Calculated properties

Within DFT-r2SCAN, NbRuB (Pmma) is found to have a mean Bader basin volume (Nb) of 11.9 Å³, a mean Bader basin volume (Ru) of 15.5 Å³ and a mean Bader basin volume (B) of 9.1 Å³. Tl2GeS3 (C2/m) was studied in r2SCAN+rVV10, where its mean Bader basin volume (Tl) equals 28.3 Å³, its mean Bader basin volume (Ge) equals 13.0 Å³ and its mean Bader basin volume (S) equals 27.2 Å³.